We ran r2SCAN meta-GGA on RhAl5 intermetallic in Pmma, orthorhombic and found that its EFG Vzz (Rh) is -2.56 ×10²¹ V/m² and its EFG asymmetry (Rh) is 0.26.
We ran r2SCAN+rVV10 on gold vanadium telluride (AuV2Te6) in C2/m, monoclinic and found that its EFG Vzz (V) is 1.61 ×10²¹ V/m², its EFG asymmetry (V) is 0.33, its magnitude of e²qQ/h at the V site is 2.03 MHz and its highest nuclear quadrupole resonance frequency of vanadium is 0.430 MHz.